At the r²SCAN+rVV10 level, Fm-3m Th(111) on R-3m Bi2Te2Se(0001) (remark: this method failed a lab check: work of separation) shows a work of separation of 1.30 J/m².
At the r²SCAN+rVV10 level, Fm-3m Al(111) on R-3m LaCuO2(11-20), fit 4 (remark: this method failed a lab check: work of separation) shows a work of separation of 1.18 J/m².
According to r²SCAN+rVV10, P-6m2 WC(11-20) on I-42d AgGaTe2(101) (remark: this method failed a lab check: work of separation) has a work of separation of 1.85 J/m².
According to r²SCAN+rVV10, the tetragonal SnO2 (100)/orthorhombic Si2N2O (110) interface has a work of separation of 2.02 J/m², a shortest distance across of 1.66 Å and an interface dipole of 0.501 eV.
According to r²SCAN+rVV10, CuAu(101) on TaC(001) (rock salt structure) has a work of separation of 2.16 J/m², a work of adhesion (at most twice the metal's surface energy) of 2.16 J/m², a contact angle of 57 degrees and a spacing of 2.38 Å.
At the r²SCAN+rVV10 level, the hexagonal Ti5Si3 (0001)/cubic Ir (111) interface shows a work of separation of 5.69 J/m², a shortest distance across of 2.41 Å and a contact potential of -2.52 eV.
At the r²SCAN+rVV10 level, the tetragonal CuAl2 (211)/rhombohedral KDyS2 (10-14) interface (remark: this method failed a lab check: work of separation) shows a work of separation of 0.89 J/m².
According to r²SCAN+rVV10, the Mo (110)/WO3 (−101) (monoclinic tungsten trioxide type) interface (remark: this method failed its lab check) has a work of separation of 1.42 J/m², a work of adhesion (at most twice the metal's surface energy) of 1.42 J/m² and a contact angle of 125 degrees.
At the r²SCAN+rVV10 level, P63/mmc VP(10-10) on P213 RhSi(110) shows a work of separation of 2.36 J/m², a shortest distance across of 2.25 Å and a contact potential of -0.16 eV.
According to r²SCAN+rVV10, the monoclinic LaTaO4 (100)/cubic SrTiO3 (110) interface has a work of separation of 1.25 J/m², a shortest distance across of 2.38 Å and an interface dipole of -0.308 eV.
According to r²SCAN+rVV10, the cubic NaBr (100)/cubic CdS (100) interface has a work of separation of 0.532 J/m², a shortest distance across of 2.84 Å and an interface dipole of -0.706 eV.
According to r²SCAN+rVV10, the cubic CoAl (110)/hexagonal La (0001) interface, fit 2 has a work of separation of 3.02 J/m², a shortest distance across of 2.56 Å and a contact potential of 1.61 eV.
At the r²SCAN+rVV10 level, the rhombohedral PtCoO2 (0001)/cubic Nb3Au (111) interface shows a work of separation of 6.16 J/m², a shortest distance across of 2.52 Å and a contact potential of 1.40 eV.
According to r²SCAN+rVV10, the monoclinic Sb2AsS2 (20-1)/tetragonal ZrO2 (001) interface has a work of separation of 0.36 J/m², a shortest distance across of 2.84 Å and an interface dipole of -0.04 eV.
At the r²SCAN+rVV10 level, the cubic Rb2PtCl6 (110)/orthorhombic Ag3PS4 (100) interface shows a work of separation of 0.26 J/m², a shortest distance across of 2.65 Å and an interface dipole of -0.21 eV.
According to r²SCAN+rVV10, I4/mcm Ta2Si(101) on P4/nmm Ba2OTe(001) (remark: this method failed a lab check: work of separation) has a work of separation of 0.97 J/m².
At the r²SCAN+rVV10 level, the TiAl (101)/TiO2-terminated SrTiO3 (001) (cubic perovskite type) interface (remark: this method failed a lab check: a work of adhesion's change between two substrates) shows a work of separation of 2.05 J/m², a work of adhesion (at most twice the metal's surface energy) of 2.05 J/m² and a contact angle of 90 degrees.
At the r²SCAN+rVV10 level, the orthorhombic AlInN2 (100) [wurtzite (11-20)]/monoclinic ZrSe3 (001) interface shows a work of separation of 0.46 J/m², a shortest distance across of 2.94 Å and an interface dipole of 0.29 eV.
At the r²SCAN+rVV10 level, Fm-3m Ir(111) on P63/mmc Ti2AlC(0001) shows a work of separation of 6.31 J/m², a shortest distance across of 2.48 Å and a contact potential of 0.826 eV.
At the r²SCAN+rVV10 level, Fm-3m TiN(100) on Fm-3m NdTe(100) shows a work of separation of 0.79 J/m², a shortest distance across of 2.51 Å and a contact potential of -0.28 eV.
At the r²SCAN+rVV10 level, the Cu (111)/Ta2C (0001) (anti-CdI2 type) interface shows a work of separation of 4.48 J/m², a work of adhesion (at most twice the metal's surface energy) of 3.71 J/m², a contact angle of 0 degrees and a spacing of 2.15 Å.
According to r²SCAN+rVV10, the cubic PbSe (100)/cubic CoO (100) interface has a work of separation of 0.879 J/m², a shortest distance across of 2.75 Å and an interface dipole of -0.250 eV.
At the r²SCAN+rVV10 level, the cubic KF (100)/rhombohedral KPrO2 (10-14) interface shows a work of separation of 0.842 J/m², a shortest distance across of 2.57 Å and an interface dipole of -0.479 eV.
At the r²SCAN+rVV10 level, the cubic PbS (100)/tetragonal Pb2ZrTiO6 (110) [perovskite (100)] interface shows a work of separation of 1.33 J/m², a shortest distance across of 2.62 Å and an interface dipole of 0.26 eV.
At the r²SCAN+rVV10 level, the cubic ErMg (110)/tetragonal Pt3Ge (211) interface shows a work of separation of 4.23 J/m², a shortest distance across of 2.53 Å and a contact potential of -1.52 eV.
According to r²SCAN+rVV10, the cubic BaO (100)/cubic SrTiO3 (100) interface, fit 2 has a work of separation of 1.08 J/m², a shortest distance across of 1.85 Å and an interface dipole of -2.65 eV.
According to r²SCAN+rVV10, the tetragonal BaTe3 (100)/rhombohedral RbPrSe2 (0001) interface has a work of separation of 0.376 J/m², a shortest distance across of 3.20 Å and an interface dipole of 2.83 eV.
According to r²SCAN+rVV10, P4/nbm BaAl2Te4(100) on R-3c TeO3(11-20) has a work of separation of 2.36 J/m², a shortest distance across of 1.71 Å and an interface dipole of -1.05 eV.
At the r²SCAN+rVV10 level, the cubic Cs2SnCl6 (110)/cubic Lu2O3 (110) interface shows a work of separation of 0.33 J/m², a shortest distance across of 2.67 Å and an interface dipole of 0.31 eV.
At the r²SCAN+rVV10 level, the cubic ScPtSb (110)/tetragonal CuGaS2 (110) interface shows a work of separation of 1.10 J/m², a shortest distance across of 2.46 Å and an interface dipole of -0.995 eV.
At the r²SCAN+rVV10 level, the monoclinic HfTe3 (001)/cubic La2O3 (110) interface (remark: this method failed a lab check: work of separation) shows a work of separation of 0.401 J/m².
According to r²SCAN+rVV10, the orthorhombic ZrGe2 (001)/tetragonal Zr5Te4 (110) interface has a work of separation of 1.68 J/m², a shortest distance across of 2.74 Å and a contact potential of 0.717 eV.